DFT results

When substitutional Tm on the Na site in Er1 Na1 O2 in C2/c (crystallographic site 4e at (0, 0.82, 0.25), synthesis conditions most favoring the defect) is calculated with r2SCAN with HSE06 band edges (remark: further charges may be stable), the energy of formation for net charge +2 with the electron chemical potential at the VBM is -6.92 eV.
We ran r2SCAN with HSE06 band edges on Cl on O's site in Ca2MgO3 in P-3m1 (site 2d at 1/3 2/3 0.85, in the growth that favours it most) (remark: further charges may be stable) and found that its energy of formation for net charge +1 with the electron chemical potential at the VBM is -2.14 eV and its energy of formation for net charge 0 with the electron chemical potential at the VBM is 3.55 eV.
We ran r2SCAN with HSE06 band edges on Cu at an interstitial site in H5 Pd1 Rb3 in P4/mbm (at the allowed chemical potentials that minimize its formation energy) and found that its energy of formation for net charge +3 with the electron chemical potential at the VBM is -1.82 eV, its energy of formation for net charge +2 with the electron chemical potential at the VBM is -1.51 eV, its energy of formation for net charge +1 with the electron chemical potential at the VBM is -1.01 eV, its energy of formation for net charge 0 with the electron chemical potential at the VBM is 1.79 eV and its energy of formation for net charge -1 with the electron chemical potential at the VBM is 5.28 eV.
We ran r2SCAN with HSE06 band edges on substitutional S on the Se site in Co1 P1 Se1 in Pbca (at the allowed chemical potentials that minimize its formation energy) and found that its energy of formation for net charge 0 with the electron chemical potential at the VBM is 0.16 eV.
We ran r2SCAN with HSE06 band edges on Li on Ca's site in Ca4Nb2O9 in P21/c (site 4e at 0.38 0.02 0.07, in the growth that favours it most) and found that its energy of formation for net charge +2 with the electron chemical potential at the VBM is 0.07 eV and its energy of formation for net charge -1 with the electron chemical potential at the VBM is 2.65 eV.
We ran r2SCAN with HSE06 band edges on substitutional Se on the As site in cubic Mg3As2 in Ia-3 (24d site (0.27, 0, 0.25), growth conditions most favorable to the defect) and found that its energy of formation for net charge +1 with the electron chemical potential at the VBM is -1.14 eV and its energy of formation for net charge 0 with the electron chemical potential at the VBM is 0.87 eV.
We ran r2SCAN+rVV10 with HSE06 band edges on substitutional S on the P site in Ba1 P3 in C2/m (8j site at (0.08, 0.27, 0.71), most favorable growth conditions for the defect) (remark: further charges may be stable) and found that its energy of formation for net charge +1 with the electron chemical potential at the VBM is 0.75 eV, its energy of formation for net charge 0 with the electron chemical potential at the VBM is 1.72 eV and its energy of formation for net charge -1 with the electron chemical potential at the VBM is 2.65 eV.
We ran r2SCAN+rVV10 with HSE06 band edges on La on Pb's site in α-PbO in P4/nmm (in the growth that favours it most) (remark: further charges may be stable) and found that its energy of formation for net charge 0 with the electron chemical potential at the VBM is 2.06 eV.
We ran r2SCAN with HSE06 band edges on a Sr vacancy in O8 Rh1 Sr4 Ta1 in Cmmm (4j site at (0, 0.15, 0.5), most favorable growth conditions for the defect) (remark: further charges may be stable) and found that its energy of formation for net charge -1 with the electron chemical potential at the VBM is 2.52 eV and its energy of formation for net charge -2 with the electron chemical potential at the VBM is 3.42 eV.
When Zn on Cu's site in CuMg2AlSe4 in I-42m (in the growth that favours it most) is calculated with r2SCAN with HSE06 band edges (remark: further charges may be stable), the energy of formation for net charge +1 with the electron chemical potential at the VBM is -0.95 eV and the energy of formation for net charge -1 with the electron chemical potential at the VBM is 4.26 eV.
We ran r2SCAN with HSE06 band edges on a Sc vacancy in Ga3 N4 Sc1 in Cm (at the allowed chemical potentials that minimize its formation energy) (remark: further charges may be stable) and found that its energy of formation for net charge -3 with the electron chemical potential at the VBM is 12.57 eV.
We ran r2SCAN with HSE06 band edges on H at an interstitial site in As2 Mg1 O8 Zn2 in P21/c (at the allowed chemical potentials that minimize its formation energy) and found that its energy of formation for net charge +1 with the electron chemical potential at the VBM is -2.07 eV, its energy of formation for net charge 0 with the electron chemical potential at the VBM is 1.90 eV and its energy of formation for net charge -1 with the electron chemical potential at the VBM is 5.37 eV.
We ran r2SCAN with HSE06 band edges on substitutional N on the O site in tetragonal LaOF (at the allowed chemical potentials that minimize its formation energy) and found that its energy of formation for net charge +2 with the electron chemical potential at the VBM is -2.10 eV, its energy of formation for net charge 0 with the electron chemical potential at the VBM is 1.94 eV and its energy of formation for net charge -1 with the electron chemical potential at the VBM is 4.13 eV.
We ran r2SCAN with HSE06 band edges on a Zn vacancy in Mg1 S2 Zn1 in Pmc21 (at the allowed chemical potentials that minimize its formation energy) (remark: further charges may be stable) and found that its energy of formation for net charge +4 with the electron chemical potential at the VBM is 1.42 eV, its energy of formation for net charge +3 with the electron chemical potential at the VBM is 0.98 eV, its energy of formation for net charge +2 with the electron chemical potential at the VBM is 1.27 eV, its energy of formation for net charge 0 with the electron chemical potential at the VBM is 2.87 eV, its energy of formation for net charge -1 with the electron chemical potential at the VBM is 3.77 eV and its energy of formation for net charge -2 with the electron chemical potential at the VBM is 5.67 eV.
We ran r2SCAN with HSE06 band edges on As vacancy in MgAs2 in I4122 (in the growth that favours it most) and found that its energy of formation for net charge +3 with the electron chemical potential at the VBM is 1.44 eV, its energy of formation for net charge +2 with the electron chemical potential at the VBM is 1.32 eV, its energy of formation for net charge +1 with the electron chemical potential at the VBM is 0.97 eV, its energy of formation for net charge 0 with the electron chemical potential at the VBM is 2.18 eV, its energy of formation for net charge -1 with the electron chemical potential at the VBM is 3.05 eV and its energy of formation for net charge -2 with the electron chemical potential at the VBM is 5.19 eV.
We ran r2SCAN with HSE06 band edges on La on Sr's site in SrGa2Ge2O8 in P21/c (in the growth that favours it most) (remark: further charges may be stable) and found that its energy of formation for net charge +1 with the electron chemical potential at the VBM is -3.22 eV.
When P vacancy in Be2GeSiP4 in I-4 (in the growth that favours it most) is calculated with r2SCAN with HSE06 band edges, the energy of formation for net charge +1 with the electron chemical potential at the VBM is 1.64 eV, the energy of formation for net charge 0 with the electron chemical potential at the VBM is 2.48 eV and the energy of formation for net charge -1 with the electron chemical potential at the VBM is 3.93 eV.
We ran r2SCAN with HSE06 band edges on substitutional Se on the As site in As1 Ru1 V1 in F-43m (at the allowed chemical potentials that minimize its formation energy) (remark: further charges may be stable) and found that its energy of formation for net charge +1 with the electron chemical potential at the VBM is 0.65 eV and its energy of formation for net charge 0 with the electron chemical potential at the VBM is 1.81 eV.
When substitutional F on the Se site in Ge1 In2 Se1 in I-42d (at the allowed chemical potentials that minimize its formation energy) is calculated with r2SCAN+rVV10 with HSE06 band edges (remark: further charges may be stable), the energy of formation for net charge +1 with the electron chemical potential at the VBM is 0.81 eV and the energy of formation for net charge -1 with the electron chemical potential at the VBM is 1.80 eV.
We ran r2SCAN with HSE06 band edges on substitutional K on the Ba site in Ba1 Ca1 Ga4 O8 in Imm2 (at the allowed chemical potentials that minimize its formation energy) (remark: further charges may be stable) and found that its energy of formation for net charge 0 with the electron chemical potential at the VBM is 1.42 eV and its energy of formation for net charge -1 with the electron chemical potential at the VBM is 2.78 eV.
We ran r2SCAN with HSE06 band edges on N on S's site in CoSbS3 in Pnma (site 4c at 0.28 0.25 0.21, in the growth that favours it most) and found that its energy of formation for net charge +1 with the electron chemical potential at the VBM is 3.13 eV, its energy of formation for net charge 0 with the electron chemical potential at the VBM is 2.99 eV and its energy of formation for net charge -1 with the electron chemical potential at the VBM is 3.00 eV.
We ran r2SCAN with HSE06 band edges on a S vacancy in Ba1 Cu2 Ge1 S4 in P3121 (6c site (0.05, 0.53, 0.05), most favorable growth conditions for this defect) and found that its energy of formation for net charge 0 with the electron chemical potential at the VBM is 1.23 eV.
When substitutional Ge on the B site in beta-CaB4O7 (4b site (0.12, 0.67, 0.49), under growth conditions most favorable to the defect) is calculated with r2SCAN with HSE06 band edges, the energy of formation for net charge 0 with the electron chemical potential at the VBM is 4.50 eV, the energy of formation for net charge -1 with the electron chemical potential at the VBM is 8.54 eV, the energy of formation for net charge -2 with the electron chemical potential at the VBM is 16.38 eV and the energy of formation for net charge -3 with the electron chemical potential at the VBM is 22.70 eV.
When substitutional Si on the Al site in alpha-ZnAl2S4 (at the allowed chemical potentials that minimize its formation energy) is calculated with r2SCAN with HSE06 band edges, the energy of formation for net charge +1 with the electron chemical potential at the VBM is -1.07 eV, the energy of formation for net charge 0 with the electron chemical potential at the VBM is 1.53 eV and the energy of formation for net charge -1 with the electron chemical potential at the VBM is 4.46 eV.
When an O vacancy in lithiowodginite (LiTa3O8) (8f (0.15, 0.05, 0.06), growth conditions giving the lowest defect formation energy) is calculated with r2SCAN with HSE06 band edges (remark: further charges may be stable), the energy of formation for net charge +2 with the electron chemical potential at the VBM is -5.92 eV, the energy of formation for net charge +1 with the electron chemical potential at the VBM is -2.10 eV and the energy of formation for net charge 0 with the electron chemical potential at the VBM is 1.87 eV.
When a H vacancy in H3 N1 Na1 O3 P1 in P63 (Δμ from equilibrium with the host's decomposition products) is calculated with r2SCAN with HSE06 band edges, the energy of formation for net charge +1 with the electron chemical potential at the VBM is 1.15 eV, the energy of formation for net charge 0 with the electron chemical potential at the VBM is 2.43 eV and the energy of formation for net charge -1 with the electron chemical potential at the VBM is 4.75 eV.
We ran r2SCAN with HSE06 band edges on interstitial C in Be2C in Fm-3m (in the growth that favours it most) and found that its energy of formation for net charge 0 with the electron chemical potential at the VBM is 6.81 eV, its energy of formation for net charge -1 with the electron chemical potential at the VBM is 8.47 eV and its energy of formation for net charge -2 with the electron chemical potential at the VBM is 10.47 eV.
We ran r2SCAN with HSE06 band edges on interstitial N in Ba2ZnN2 in I4/mmm (in the growth that favours it most) and found that its energy of formation for net charge +1 with the electron chemical potential at the VBM is 1.55 eV, its energy of formation for net charge 0 with the electron chemical potential at the VBM is 2.03 eV and its energy of formation for net charge -1 with the electron chemical potential at the VBM is 2.80 eV.
When Ga on Zn's site in BaZnGaF7 in P21/c (in the growth that favours it most) is calculated with r2SCAN with HSE06 band edges (remark: further charges may be stable), the energy of formation for net charge +1 with the electron chemical potential at the VBM is -4.86 eV.
We ran r2SCAN with HSE06 band edges on substitutional Al on the Mg site in Bi1 Mg1 O5 V1 in P21/c (at the allowed chemical potentials that minimize its formation energy) (remark: further charges may be stable) and found that its energy of formation for net charge +1 with the electron chemical potential at the VBM is -2.38 eV and its energy of formation for net charge 0 with the electron chemical potential at the VBM is 0.89 eV.
We ran r2SCAN with HSE06 band edges on a N interstitial in Ca4 N4 Ti1 in P-1 (at the allowed chemical potentials that minimize its formation energy) and found that its energy of formation for net charge +1 with the electron chemical potential at the VBM is 0.73 eV, its energy of formation for net charge 0 with the electron chemical potential at the VBM is 1.52 eV, its energy of formation for net charge -1 with the electron chemical potential at the VBM is 3.20 eV and its energy of formation for net charge -2 with the electron chemical potential at the VBM is 6.14 eV.
When interstitial N in Sr2PO3N in Pnma (in the growth that favours it most) is calculated with r2SCAN with HSE06 band edges, the energy of formation for net charge +3 with the electron chemical potential at the VBM is 1.50 eV, the energy of formation for net charge +2 with the electron chemical potential at the VBM is 1.31 eV, the energy of formation for net charge 0 with the electron chemical potential at the VBM is 3.92 eV, the energy of formation for net charge -1 with the electron chemical potential at the VBM is 6.76 eV and the energy of formation for net charge -2 with the electron chemical potential at the VBM is 10.82 eV.